Compound & Space group & Case & Functional & Result \\
\hline
orthorhombic chromium monoboride & - & partner: Zn(0001), face: (0 0 1) & r2SCAN+rVV10 & work of adhesion to Zn(0001) (r2SCAN+rVV10) 2.69 J/m^2 \\
ZrW2AlC2 & P63/mmc & partner: Zn(0001), face: (0 0 1) & r2SCAN+rVV10 & work of adhesion to Zn(0001) (r2SCAN+rVV10) 3.36 J/m^2; ratio of work of adhesion to work of cohesion for the interface with Zn(0001) (DFT, r2SCAN+rVV10) 2.82 \\
Co1 Mn1 & Pm$\bar{3}$m & partner: Zn(0001), face: (1 1 0) & r2SCAN+rVV10 & work of adhesion to Zn(0001) (r2SCAN+rVV10) 3.38 J/m^2; ratio of work of adhesion to work of cohesion for the interface with Zn(0001) (DFT, r2SCAN+rVV10) 2.839; γ$_{int}$ with Zn(0001) (r²SCAN+rVV10) 0.02 J/m^2 \\